[DFT-r2SCAN] YFe2Al2C (space group P4/mmm, no. 123): energy above hull = 141 meV/atom, cohesive energy = 4.94 eV/atom, states at Fermi level = 0.40 per eV per atom, unenhanced Sommerfeld coefficient = 5.64 mJ/(mol K²), density = 5.21 g/cm³
[DFT-r2SCAN] MnFeSi2 (space group P4/mmm, no. 123): energy above hull = 119 meV/atom, cohesive energy = 4.52 eV/atom, states at Fermi level = 0.45 per eV per atom, unenhanced Sommerfeld coefficient = 4.24 mJ/(mol K²), density = 6.66 g/cm³
[DFT-r2SCAN] Hf9Re4Si (space group P6_3/mmc, no. 194): energy above hull = 0.0 meV/atom, cohesive energy = 6.99 eV/atom, states at Fermi level = 0.61 per eV per atom, unenhanced Sommerfeld coefficient = 20.3 mJ/(mol K²), density = 14.49 g/cm³, formation energy with spin-orbit coupling = -0.416 eV/atom
[DFT-r2SCAN] BaNiAuSn2 (space group P4/nmm, no. 129): energy above hull = 70 meV/atom, cohesive energy = 3.83 eV/atom, states at Fermi level = 0.52 per eV per atom, unenhanced Sommerfeld coefficient = 6.10 mJ/(mol K²), density = 8.77 g/cm³, formation energy with spin-orbit coupling = -0.509 eV/atom
[DFT-r2SCAN] MgRh2Cu (space group P4/mmm): energy above hull = 80 meV/atom, cohesive energy = 4.29 eV/atom, states at Fermi level = 0.71 per eV per atom, unenhanced Sommerfeld coefficient = 6.68 mJ/(mol K²), density = 8.98 g/cm³
[DFT-r2SCAN] Sc2CrZnC (space group P4/mmm): energy above hull = 66 meV/atom, cohesive energy = 4.53 eV/atom, states at Fermi level = 0.41 per eV per atom, unenhanced Sommerfeld coefficient = 4.85 mJ/(mol K²), density = 4.53 g/cm³
[r2SCAN+rVV10] Nd3TiSb5 (space group P6_3/mcm, no. 193) (remark: 4f levels left out): energy above hull = 30 meV/atom, states at Fermi level = 0.35 per eV per atom, unenhanced Sommerfeld coefficient = 7.47 mJ/(mol K²), density = 7.58 g/cm³, formation energy with spin-orbit coupling = -1.087 eV/atom
[DFT-r2SCAN] RhPdPt (space group P3m1, no. 156): energy above hull = 45 meV/atom, cohesive energy = 5.06 eV/atom, states at Fermi level = 1.37 per eV per atom, unenhanced Sommerfeld coefficient = 9.69 mJ/(mol K²), density = 15.2 g/cm³, formation energy with spin-orbit coupling = 0.013 eV/atom
[DFT-r2SCAN] TiNi12Ga3 (space group P4/mmm, no. 123): energy above hull = 0.0 meV/atom, cohesive energy = 4.65 eV/atom, states at Fermi level = 0.60 per eV per atom, unenhanced Sommerfeld coefficient = 22.6 mJ/(mol K²), density = 8.95 g/cm³
[DFT-r2SCAN] HfCo4Ge2 (space group P42/mnm): energy above hull = 75 meV/atom, cohesive energy = 4.96 eV/atom, states at Fermi level = 0.57 per eV per atom, unenhanced Sommerfeld coefficient = 9.38 mJ/(mol K²), density = 10.01 g/cm³, formation energy with spin-orbit coupling = -0.245 eV/atom
[DFT-r2SCAN] La3Fe2O10 (space group C2/m, no. 12): energy above hull = 41 meV/atom, cohesive energy = 5.77 eV/atom, states at Fermi level = 0.23 per eV per atom, unenhanced Sommerfeld coefficient = 8.2 mJ/(mol K²), density = 5.97 g/cm³
[DFT-r2SCAN] CsAuHg (space group Pmma, no. 51): energy above hull = 21 meV/atom, cohesive energy = 1.83 eV/atom, states at Fermi level = 0.28 per eV per atom, unenhanced Sommerfeld coefficient = 2.01 mJ/(mol K²), density = 7.86 g/cm³, formation energy with spin-orbit coupling = -0.289 eV/atom
[DFT-r2SCAN] Y3NiCu3 (space group C2/m, no. 12): energy above hull = 19 meV/atom, cohesive energy = 4.36 eV/atom, states at Fermi level = 0.60 per eV per atom, unenhanced Sommerfeld coefficient = 10.01 mJ/(mol K²), density = 6.19 g/cm³
[r2SCAN+rVV10] CuTe2Se2 (space group C2/c, no. 15): energy above hull = 78 meV/atom, cohesive energy = 2.92 eV/atom, states at Fermi level = 0.38 per eV per atom, unenhanced Sommerfeld coefficient = 4.50 mJ/(mol K²), density = 6.10 g/cm³, formation energy with spin-orbit coupling = -0.007 eV/atom
[r2SCAN+rVV10] La5Sb4S (space group I4/m, no. 87): energy above hull = 22 meV/atom, cohesive energy = 5.23 eV/atom, states at Fermi level = 0.26 per eV per atom, unenhanced Sommerfeld coefficient = 6.1 mJ/(mol K²), density = 6.12 g/cm³, formation energy with spin-orbit coupling = -1.691 eV/atom
[DFT-r2SCAN] ZrPdP (space group Pnma): energy above hull = 27 meV/atom, cohesive energy = 5.55 eV/atom, states at Fermi level = 0.45 per eV per atom, unenhanced Sommerfeld coefficient = 3.18 mJ/(mol K²), density = 7.95 g/cm³
[DFT-r2SCAN] Zr2NbSn (space group P4/mmm, no. 123): energy above hull = 90 meV/atom, cohesive energy = 5.60 eV/atom, states at Fermi level = 0.65 per eV per atom, unenhanced Sommerfeld coefficient = 6.12 mJ/(mol K²), density = 7.72 g/cm³, formation energy with spin-orbit coupling = -0.333 eV/atom
[DFT-r2SCAN] V5CoIr4 (space group P4/mmm): energy above hull = 79 meV/atom, cohesive energy = 6.12 eV/atom, states at Fermi level = 0.92 per eV per atom, unenhanced Sommerfeld coefficient = 21.7 mJ/(mol K²), density = 13.44 g/cm³, formation energy with spin-orbit coupling = -0.458 eV/atom
[DFT-r2SCAN] LuCuSn (space group P63mc): energy above hull = 14 meV/atom, cohesive energy = 4.43 eV/atom, states at Fermi level = 0.12 per eV per atom, unenhanced Sommerfeld coefficient = 0.87 mJ/(mol K²), density = 9.69 g/cm³, formation energy with spin-orbit coupling = -0.603 eV/atom
[DFT-r2SCAN] NiPdAuIn (space group F-43m, no. 216): energy above hull = 90 meV/atom, cohesive energy = 3.86 eV/atom, states at Fermi level = 0.47 per eV per atom, unenhanced Sommerfeld coefficient = 4.40 mJ/(mol K²), density = 12.67 g/cm³, formation energy with spin-orbit coupling = -0.226 eV/atom
[DFT-r2SCAN] Ca3AgAl3Si2 (space group P-62m, no. 189): energy above hull = 0.0 meV/atom, cohesive energy = 3.71 eV/atom, states at Fermi level = 0.19 per eV per atom, unenhanced Sommerfeld coefficient = 4.05 mJ/(mol K²), density = 3.27 g/cm³
[DFT-r2SCAN] La3Ni4Al7 (space group C2/m, no. 12): energy above hull = 117 meV/atom, cohesive energy = 4.48 eV/atom, states at Fermi level = 0.49 per eV per atom, unenhanced Sommerfeld coefficient = 16.1 mJ/(mol K²), density = 5.46 g/cm³
[DFT-r2SCAN] VNiSi (space group P2_1/m, no. 11): energy above hull = 12 meV/atom, cohesive energy = 5.27 eV/atom, states at Fermi level = 0.53 per eV per atom, unenhanced Sommerfeld coefficient = 3.75 mJ/(mol K²), density = 6.27 g/cm³
[DFT-r2SCAN] Ca2Yb(BO3)2 (space group C2/m, no. 12): energy above hull = 90 meV/atom, cohesive energy = 6.28 eV/atom, states at Fermi level = 0.18 per eV per atom, unenhanced Sommerfeld coefficient = 4.7 mJ/(mol K²), density = 4.83 g/cm³, formation energy with spin-orbit coupling = -3.039 eV/atom